## VRe₂O₈ [P-3m1]
r2SCAN+rVV10 results
crystallographic density D_x: 5.55 g/cm3
energy relative to the most stable decomposition products: 85 meV/atom
atomization energy per atom: 5.91 eV/atom

## SrPr₂Sc₂O₇ [I4/mmm]
r2SCAN results
crystallographic density D_x: 5.64 g/cm3
energy relative to the most stable decomposition products: 49 meV/atom

## LaSnSbO₆ [P6₃22]
r2SCAN results
crystallographic density D_x: 6.11 g/cm3
energy relative to the most stable decomposition products: -4 meV/atom
atomization energy per atom: 5.32 eV/atom

## La₂PtCuGe₆ [P4mm]
r2SCAN results
crystallographic density D_x: 8.09 g/cm3
atomization energy per atom: 4.70 eV/atom
electronic density of states at the Fermi level N(E_F): 0.252 per eV per atom

## dolomite-type BaTi(BO₃)₂
r2SCAN results
crystallographic density D_x: 4.18 g/cm3
energy relative to the most stable decomposition products: -9 meV/atom
atomization energy per atom: 6.67 eV/atom

## YCo₅ [P-3m1]
r2SCAN results
crystallographic density D_x: 7.32 g/cm3
atomization energy per atom: 4.59 eV/atom
electronic density of states at the Fermi level N(E_F): 0.661 per eV per atom
lab value: YCo5 (CaCu5 type, P6/mmm): density = 7.58 g/cm³

## CaFeO3 [Pnma]
r2SCAN+U results
crystallographic density D_x: 4.46 g/cm3
energy relative to the most stable decomposition products: -18 meV/atom
electronic density of states at the Fermi level N(E_F): 0.06 per eV per atom

## Ta₂CCl₂ [P-3m1]
r2SCAN+rVV10 results
crystallographic density D_x: 8.76 g/cm3
atomization energy per atom: 6.54 eV/atom
electronic density of states at the Fermi level N(E_F): 0.297 per eV per atom

## KNa₂LiBe₂F₈ [P-3]
r2SCAN results
crystallographic density D_x: 2.79 g/cm3
atomization energy per atom: 4.67 eV/atom

## InSnSBr [Pmn21]
optB86b-vdW results
crystallographic density D_x: 5.15 g/cm3
energy relative to the most stable decomposition products: 20 meV/atom

## NaTl₂LuF₆ [C2/m]
r2SCAN results
crystallographic density D_x: 7.16 g/cm3
energy relative to the most stable decomposition products: 13 meV/atom
atomization energy per atom: 4.60 eV/atom

## Rb2CuMnF6 [I4/mmm]
r2SCAN+U results
crystallographic density D_x: 4.59 g/cm3
energy relative to the most stable decomposition products: -2 meV/atom